{"compound": "stibnite antimony trisulfide", "method": "DFT (PBE)", "conventional cell volume (Z = 4) [Å³]": 532.4}
{"compound": "tetragonal LuNi₂Ga₂", "space_group": "I4/mmm", "method": "PET-OMat-S (machine-learned potential)", "volume of the conventional unit cell [Å³]": 158.5, "number of formula units Z": 2}
{"compound": "trigonal InAl₂BN₄", "space_group": "P3m1", "method": "DFT (PBEsol)", "unit cell volume [Å³]": 84.24, "number of formula units Z": 1}
{"compound": "orthorhombic TaNb₃Ni₂", "space_group": "Fmm2", "method": "r2SCAN meta-GGA", "unit-cell volume [Å³]": 373.2, "number of atoms in the cell": 24}
{"compound": "orthorhombic cesium triborate", "space_group": "P2₁2₁2₁", "method": "AM05", "cell volume (Z = 4) [Å³]": 510.8, "volume per atom [Å³]": 14.19}
{"compound": "Y2NiAlO6", "space_group": "P21/c", "method": "r2SCAN+U", "cell volume V (Z = 2) [Å³]": 209.6}
{"compound": "ScInO", "space_group": "R-3m", "method": "r2SCAN meta-GGA", "unit cell volume (hexagonal axes) [Å³]": 317.3, "number of formula units Z": 6}
{"compound": "MnFe2Ni9", "space_group": "P-3m1", "method": "MEAM (force field)", "unit cell volume (12 atoms) [Å³]": 135.1}
{"compound": "rutile-type manganese(II) fluoride", "method": "revPBE", "cell volume V (6 atoms) [Å³]": 84.12, "volume per atom [Å³]": 14.02}
{"compound": "MgPb2SSe2", "space_group": "P-3m1", "method": "r2SCAN meta-GGA", "volume of the conventional unit cell [Å³]": 153.2, "number of formula units Z": 1, "volume per atom [Å³]": 25.53}
{"compound": "trigonal Sn₃SbAs₂", "space_group": "P3̄m1", "method": "r2SCAN+rVV10", "cell volume [Å³]": 150.7, "number of formula units Z": 1}
{"compound": "monoclinic Ca₃CoC₄", "space_group": "C2/m", "method": "AM05", "unit cell volume [Å³]": 239.6, "number of formula units Z": 2}